r²SCAN with hybrid band edges run on interface between a-ScO1.29N0.14 and GaN (remark: a learned potential made the glass; this method failed a lab check: barrier for electrons) finished: electron barrier = 1.658 eV
Boltzmann equation in r²SCAN, with Hg's mass set to 114.8 run on HgInAsSe in No. 160, temperature: 300, mass of: Hg, mass: 114.8 finished: mean width of the phonons, as a share of their frequency, at 300 K by the Boltzmann equation in r2SCAN, with one element's mass changed = 5.10 %, share of the lattice thermal conductivity that is tunnelling between modes at 300 K by the Boltzmann equation in r2SCAN, with one element's mass changed = 3.90 %, share of the heat-carrying phonons' scattering that is by four-phonon collisions at 300 K by the Boltzmann equation in r2SCAN, with one element's mass changed = 39.2 %, free path beyond which half of the heat is carried at 300 K by the Boltzmann equation in r2SCAN, with one element's mass changed = 17.3 nm
PET-OMAD-S (machine-learned potential) run on zirconium titanium vanadium nitride (Zr2TiVN4) in No. 160 finished: shear modulus (Hill average) = 139.0 GPa, Young's modulus (Hill average) = 353.1 GPa, elastic constant C11 = 422.3 GPa, elastic constant C12 = 151.2 GPa, elastic constant C13 = 189.7 GPa, elastic constant C33 = 395.7 GPa
r²SCAN run on SmEr3S6 in P21/m finished: bulk modulus = 80 GPa
r²SCAN with spin–orbit coupling run on Cu2ZnSnTe2Se2 in No. 42, negative charge carriers (e⁻) (remark: The undoped crystal's own electrons and holes change the coefficient by 10 μV/K or more up to 10²⁰ per cm³ at 300 K, up to 10²⁰ at 600 K and up to 10²⁰ at 900 K, and the second set's often at heavier doping and lower temperature too. Those values, of which some even have their sign reversed, hang on the overlap, and on giving electrons and holes the same relaxation time. r2SCAN can close a real gap. HSE06 gives these bands a gap of 0.19 eV) finished: Seebeck coefficient at 300 K (doping 1e+18 per cm³) = 16 μV/K, Seebeck coefficient at 300 K (doping 1e+19 per cm³) = 12 μV/K, Seebeck coefficient at 300 K (doping 1e+20 per cm³) = -30 μV/K, Seebeck coefficient at 300 K (doping 1e+21 per cm³) = -22 μV/K
r²SCAN shifted to the HSE06 gap run on barium titanium vanadium sulfide (Ba2TiVS6) in No. 164 finished: refractive index at 589 nm (across c) = 2.75, refractive index at 589 nm (along c) = 2.74
r²SCAN+rVV10 run on C20H12N2O8 in No. 2 finished: calculated least direct gap = 1.03 eV
r²SCAN run on Mg4NiSn in Immm finished: field gradient Vzz (Ni) = 1.92 ×10²¹ V/m², field gradient's asymmetry (Ni) = 0.92, quadrupole coupling size (Ni) = 7.51 MHz, highest NQR line (Ni) = 4.24 MHz, field gradient Vzz (Sn) = -5.35 ×10²¹ V/m², field gradient's asymmetry (Sn) = 0.96
HSE run on Ir3Se2Te4(100) surface in No. 12, thickness t = 9.7 Å finished: calculated band gap = 0.0 eV
r²SCAN run on indium gallium germanide (In3Ga4Ge2) in No. 189 finished: elastic constant (C11) = 68.3 GPa, elastic constant (C12) = 48.1 GPa, elastic constant (C13) = 47.3 GPa, elastic constant (C33) = 67.6 GPa, elastic constant (C44) = 11.6 GPa
r²SCAN+U run on gadolinium titanium oxide (Gd7Ti8O26) in No. 1 finished: electron density of states mass = 10 m_e, effective density of conduction states at 300 K = 8.5e+20 per cm³, distance to the next conduction band of its spin = 0.04 eV, distance to the conduction bottom of the other spin = 0.03 eV, hole mass = 27 m_e, hole density of states mass = 8.6 m_e
r²SCAN+rVV10 run on Cmcm Hf3AlN(001) on Cmcm V2B3(010) finished: work of separation = 4.86 J/m², shortest distance across = 2.26 Å, contact potential = -0.21 eV
HSE run on SrLu2S2H4 in I4/mmm, +1% uniaxial strain along [100], other dimensions held finished: mean distance to the nearest neighbour = 2.451 Å, shortest distance from Sr to its first shell of neighbours = 2.407 Å, longest distance from Sr to its first shell of neighbours = 2.420 Å
GGA-PBEsol run on Ti2NbNi intermetallic in No. 123 finished: lattice constant a = 3.092 Å, lattice constant c = 6.236 Å, density = 6.887 g/cm³, mean distance to the nearest neighbour = 2.658 Å
r²SCAN+rVV10 run on Y6Ge2SbSe3 in No. 12 finished: interband ε2 (0.5 eV) = 0.94, interband ε2 (0.75 eV) = 0.83, interband ε2 (1 eV) = 3.2, interband ε2 (1.25 eV) = 7.5, interband ε2 (1.5 eV) = 9.6, interband ε2 (2 eV) = 9.5
r²SCAN run on AgAlCr4S8 in F-43m finished: elastic constant (C11) = 133 GPa, elastic constant (C12) = 71.5 GPa, elastic constant (C44) = 43.0 GPa